First-principles data

ClO2F (chloryl fluoride) (space group Cc, #9) by r2SCAN+rVV10 shifted to the HSE06 gap => n(589 nm, E ⊥ ab) 1.46, a-axis refractive index at 589 nm 1.75, refractive index along the b axis at 589 nm 1.79
intermetallic Rh2RuAl4 (space group R3m, #160), -1% biaxial strain in the (0001) plane by HISS => volume 14.0 Å^3/atom
C2Ca6CoN7 (space group P21212, #18), at 300 K by DFT (r2SCAN) => third-order anharmonic force in classically sampled thermal configurations as a percent of the harmonic force 18
As6H4Si2Zn3 (space group I212121, #24) by r2SCANh => ΔHf -0.16 eV atom⁻¹
zirconium nickel oxide (Zr3NiO) (space group Cmcm, #63), -0.5% uniaxial strain along [100] by DFT (r2SCAN) => volume 16.0 Å^3/atom
Pr2(C2O4)(HPO3)2·4H2O (space group P-1, #2) by DFT (r2SCAN) (remark: The zero-point shift is larger than 1.5 eV, far beyond any that we have tested, so it's doubtful; By 300 K the gap moves by over half of itself, which is too much for a theory of second order) => mean ε∞ 2.60, ⟨ε_static⟩ 6.0, average polar phonon energy 51 meV, mean phonon energy 107 meV
Li2CdGeSe4 (space group I-42m) by DFT (r2SCAN) => conduction-band effective mass 0.41 m_0
TiPd4Pt (space group Cmmm) by DFT (r2SCAN) => partial DOS of Ti 3d states at EF per eV and Ti atom 0.45, partial DOS of Pd 4d states at EF per eV and Pd atom 0.37, partial DOS of Pt 5d states at EF per eV and Pt atom 0.46
HfSe3(001) covered by CaWO4(001) by r2SCAN+rVV10 with HSE06 band edges => barrier height for holes going from the film to the substrate -2.61 eV, barrier height for electrons going from the substrate to the film 2.14 eV
Ir2S3 (diiridium trisulfide) (space group Pbcn, #60), at 600 K by DFT (r2SCAN) => third-order anharmonic force in classically sampled thermal configurations as a percent of the harmonic force 14, percentage share of four-phonon interactions in the scattering of heat-conducting phonons 6, percentage of κ_lat carried by phonon coherences 2
YPO4 (yttrium(III) phosphate) (space group P-62m, #189) by DFT (r2SCAN) => ΔHf -2.89 eV atom⁻¹
lithium tantalum niobium oxide (Li8TaNb7O24) (space group R3, #146), XPS O 1s signal, reference: IrO2, in space group 136 by DFT (r2SCAN) => BE relative to the VBM 527.49 eV, XPS binding energy shift -2.51 eV, core-level shift excluding final-state screening -3.85 eV, core-level shift due to final-state effects 1.35 eV
intermetallic Ca4Mg3Cu2 (space group C2/m, #12) by DFT (r2SCAN) => interband ε2 at 3 eV 3.7, interband ε2 at 5 eV 3.1
zinc-blende ZnS, migration of the O_S–V_S pair, net charge 0 by hybrid DFT (HSE06) => energy barrier for three-dimensional migration 2.94 eV
intermetallic CrRh2 (space group Cmcm, #63) by r2SCAN+rVV10 => volume 12.8 Å^3/atom
SrNb2O6 (space group P63/mcm) by DFT (r2SCAN) (remark: has imaginary modes) => largest imaginary phonon frequency -102 cm-1, max. phonon frequency 749 cm-1